First-principles data

CN in R-3m, no. 166
functional: r2SCAN
conventional cell volume (hexagonal axes, 36 atoms): 413.6 Å³

IrRh in R-3m
functional: r2SCAN
unit cell volume (hexagonal axes, 6 atoms): 83.71 Å³

Ga2NbTiAs2 in P4mm, no. 99
functional: HSE06
cell volume V: 100.7 Å³
number of formula units Z: 1

Au2CuSr8 in C2/m, no. 12
functional: r2SCAN
volume of the unit cell: 937.4 Å³
number of atoms in the cell: 22

NbTa2AsB2 in Amm2, no. 38
functional: PBEsol
volume of the conventional unit cell: 168.8 Å³
number of formula units Z: 2

GaTl2NaF6 in P-3m1, no. 164
functional: PBEsol
unit-cell volume: 183.3 Å³
number of formula units Z: 1

Ni3Te4 in R-3m, no. 166
functional: MACE-MPA-0 (machine-learned potential)
cell volume V (hexagonal axes, 21 atoms): 443.8 Å³

Bi4Sn2Sr3 in C2/c, no. 15
functional: r2SCAN+rVV10
unit cell volume: 1295 Å³
number of atoms in the cell: 36

GeS2 in P4_2/nmc, no. 137
functional: r2SCAN+rVV10
unit cell volume (Z = 2): 133.0 Å³

In5PN2Sb2 in C2/m, no. 12
functional: vdW-DF-cx
volume of the conventional unit cell (Z = 2): 414.3 Å³

MoTeO6 in Pmn2_1, no. 31
functional: rev-vdW-DF2
unit cell volume (16 atoms): 195.1 Å³

Re2Si in I4/mmm
functional: PET-OMAD-S (machine-learned potential)
volume of the unit cell: 80.56 Å³
number of atoms in the cell: 6
volume per atom: 13.43 Å³

Ir2V3Nb3 in R32, no. 155
functional: PET-MAD-S 1.6 (machine-learned potential)
unit cell volume (hexagonal axes): 369.3 Å³
number of atoms in the cell: 24
volume per atom: 15.39 Å³

HgMgRb4Te4 in I222, no. 23
functional: PBE
unit cell volume: 855.8 Å³
number of formula units Z: 2

ordered BaHf0.5Ti0.5O3 in P4mm, no. 99
functional: r2SCAN+rVV10
volume of the unit cell: 136.6 Å³
number of atoms in the cell: 10
volume per atom: 13.66 Å³

GaNi6Ta in P4/mmm, no. 123
functional: r2SCAN
unit cell volume: 92.05 Å³
number of atoms in the cell: 8
volume per atom: 11.51 Å³